Compound	Symmetry	Method	Total magnetic moment per atom [Bohr magnetons per atom]
hexagonal CaLa2Ru2	P-6m2	PBE	0.16
Li3Ca4Zn5	Pm	r²SCAN	0.00
matlockite-type CaHCl	-	rev-vdW-DF2	0.00
hexagonal Sc2OS	P63/mmc	r²SCAN	0.00
monoclinic Sr2GeO4	P21/m	PBE	0.00
rhombohedral ScAl3C3	R3m	r²SCAN	0.00
tetragonal K2CaI2F2	I4/mmm	optB86b-vdW	0.00
Rb2Li2SnO4	P21/c	r²SCAN	0.00
monoclinic Li4MnO2F3	C2/m	r²SCAN	0.00
tetragonal Rb2UO4	I4/mmm	PBE	0.00
monoclinic Tl3HgNbO5	Cm	r2SCAN+rVV10	0.00
rhombohedral FrLaS2	R3m	r2SCAN+rVV10	0.00
cubic CsRbKP	F-43m	r²SCAN	0.00
trigonal YAgZnAsP	P3m1	r²SCAN	0.00
orthorhombic Ta2WGeC	Cmcm	PBE	0.00
CsBeScTe3	Cmcm	r²SCAN	0.00
InTeI	P21/c	HSE06+D3	0.00
tetragonal LiCa2BC2	P4/mbm	r²SCAN	0.01
tetragonal La2Sb3Te	P4mm	r²SCAN	0.00
orthorhombic LuScS3	Pnma	r²SCAN	0.00
CrB-type YSi	-	PBE	0.00
KNaAg2Cl4	Pmmm	r²SCAN	0.00
tetragonal MgB2O4	I-4	PBE	0.00
tetragonal Rb2AgPdI5	P4/mmm	r2SCAN+rVV10	0.00
hexagonal CuAu(CN)2	P6/mmm	PBEsol	0.00
orthorhombic Ru3SiO8	Immm	PBEsol	0.11
triclinic RbInSi2Te6	P1	r2SCAN+rVV10	0.00
hexagonal AuInO2	P63/mmc	r²SCAN	0.00
ZrNbGe	I4/mmm	r²SCAN	0.00
cubic ScPd2Ge	Fm-3m	r²SCAN	0.00
TiVS4	P-3m1	PBE+D3(BJ)	0.11
orthorhombic Na5As2H	Amm2	r²SCAN	0.00